Computed values

InGeIrO6 (P-31c), 300 K / DFT-r2SCAN / lattice contribution to the thermal conductivity parallel to a: 14 W/m·K / b-axis lattice thermal conductivity: 14 W/m·K / κ_L,c: 9.8 W/m·K
potassium palladium selenide K2PdSe2 (Immm), 300 K / r2SCAN+rVV10 / lattice contribution to the thermal conductivity parallel to a: 5.1 W/m·K / b-axis lattice thermal conductivity: 1.7 W/m·K / κ_L,c: 1.7 W/m·K
copper nickel manganese oxide Cu2NiMn3O8 (R-3m), 600 K / r2SCAN+U / lattice contribution to the thermal conductivity: 2.8 W/m·K / lattice thermal conductivity without isotope scattering: 2.8 W/m·K / lattice thermal conductivity κ_L for 100 nm grains: 2.4 W/m·K / lattice thermal diffusivity α_L: 0.74 mm²/s / constant-volume volumetric heat capacity ρc_v: 3.80 MJ/(m³ K) / anharmonic phonon line width in % of frequency (heat-capacity-weighted average): 6.1
Zn4TeSe2S (I-42m), 600 K / DFT-r2SCAN / lattice contribution to the thermal conductivity parallel to a: 5.5 W/m·K / b-axis lattice thermal conductivity: 5.5 W/m·K / κ_L,c: 5.7 W/m·K